Simulation summary

Task: estimate the r²SCAN+rVV10 on a learned potential's paths result for Ba<sub>i</sub> diffusion in inverse perovskite Ba<sub>3</sub>GeO [Pnma] (ion charge: 2, path: the easiest that leads in all three directions).
Answer: energy barrier for 3D migration 0.10 eV